Calculated properties

Formula & Symmetry & Theory & Remark & Result \\
\hline
Bi$_3$IBr & C2/m, no. 12 & r²SCAN+rVV10 & - & calculated density 7.48 g/cm^3; energy above the convex hull of competing phases 21 meV per atom; cohesive energy per atom 2.45 eV per atom; electronic density of states at the Fermi level N(E$_F$) 0.00 per eV per atom \\
Hg3Zn2(PO4)2 & P21/c & r²SCAN+rVV10 with independent particles and HSE06's gap, at long wavelengths & - & long-wavelength birefringence in the independent-particle approximation 0.525; n(0) (IPA) 2.08 \\
Li2MgIn2 & P4/mbm & r2SCAN & - & energy width of the hyperbolic regime 0.00 eV; CIELAB chroma 1; CIE 1976 lightness (L*) 90; a* 0.00; CIELAB yellow-blue coordinate b* 0.00; minimum plasma energy over polarizations 5.12 eV \\
CdBeSSe & P3m1 & RPBE & - & Debye temperature from elastic constants 271.6 K \\
LiPN2 & I-42d & r²SCAN+rVV10 & - & calculated density 2.97 g/cm^3; energy above the convex hull of competing phases -216 meV per atom; cohesive energy per atom 4.70 eV per atom \\
PdBaSi & P2$_1$3, no. 198 & r²SCAN+rVV10 & - & calculated density 6.08 g/cm^3; energy above the convex hull of competing phases -115 meV per atom; cohesive energy per atom 4.63 eV per atom; electronic density of states at the Fermi level N(E$_F$) 0.22 per eV per atom \\
AlNaCs$_2$Sb$_2$ & Ibam, no. 72 & PBE & - & calculated smallest valence-to-conduction band separation at the same k-point 1.29 eV \\
ZnCuO$_2$ & I$\bar{4}$2d, no. 122 & PBEsol & - & magnetic moment 0.20 μ_B/atom \\
AuZr$_3$H$_2$ & P4$_2$/mmc, no. 131 & r2SCAN & - & magnetic moment 0.00 μ_B/atom \\
Y$_8$Ge$_5$C$_2$ & I$\bar{4}$, no. 82 & r2SCAN & - & magnetic moment 0.00 μ_B/atom \\
PdZr$_2$Sb$_3$ & P$\bar{4}$m2, no. 115 & r2SCAN & - & r2SCAN electron-phonon resistivity at 300 K in the lowest-resistivity direction 28.67 μΩ·cm \\
VMnCsBr$_6$ & P3m1, no. 156 & r²SCAN+U+rVV10 & the magnetic order is undecided & largest local moment 4.51 μ_B; μ_0M_s 0.00 T; FM stabilisation energy against the most favourable competing order -24 meV per magnetic atom \\